Formula  Symmetry  Method  Colour CIELAB (L*)  Colour CIELAB (a*)  Colour CIELAB (b*)  Colour CIELAB (C*)
Ba2NiBi5  No. 107  r2SCAN+rVV10  81  1  8  9
YScAg  No. 107  r²SCAN  79  -4  1  4
AgGa5  No. 65  r²SCAN  95  0.00  0.00  0.00
Ba6MgZn5  No. 65  r²SCAN  81  -7  -3  7
SrIr2Sn2  I4/mmm  r²SCAN  71  2  3  3
Sr3Pd4In4  No. 217  r²SCAN  74  2  -3  4
La3Sn  No. 221  r²SCAN  81  1  6  6
Mg5PdZn2  No. 140  r²SCAN  94  0.00  4  4
Ti4GaC2Se  No. 187  r²SCAN  75  0.00  6  6
LaSc2Se4  Cmcm  r²SCAN  54  -1  -12  12
BaAu2Al3  No. 63  r²SCAN  82  -1  1  2
Co3Ni  No. 59  r²SCAN  87  -1  2  2
Sr2Zn4AlSn3  No. 115  r²SCAN  80  -3  -3  4
Lu8Te  No. 189  r²SCAN  77  1  -1  1
Sr3Ni2Zn4  C2/m  r²SCAN  82  0.00  2  2
BaSr2Pd2  No. 127  r²SCAN  76  -2  7  7
Mg2Zn  No. 62  r²SCAN  94  0.00  0.00  0.00
Cs2YCd3F12  No. 166  r²SCAN  18  9  6  11
ScZr2Zn  No. 99  r²SCAN  77  4  1  4
Ta3NbC4  Cmmm  r²SCAN  78  2  25  25
Ni8RhTe8  No. 225  r²SCAN  80  -4  13  13
Hf3Rh2CuZn3  No. 189  r²SCAN  77  1  -1  2
SrAg2In2  I4/mmm  r²SCAN  85  -2  2  3
La5PTe4  No. 139  r2SCAN+rVV10  50  -4  -5  6
BaSrAu2Ga2  No. 164  r²SCAN  81  0.00  3  3
Ca4Zn2In  R-3m  r²SCAN  81  0.00  7  7
Ag7Au5  No. 12  r²SCAN  94  -4  27  27
MgCoGa  No. 74  r²SCAN  79  1  4  4
La3NiIn5  No. 189  r²SCAN  79  3  -2  4
Sr5GeSi2  No. 140  r²SCAN  73  -2  -3  4
V4C3  R-3m  r²SCAN  79  1  1  1
Y3Pd2Ag2  No. 65  r²SCAN  73  5  6  8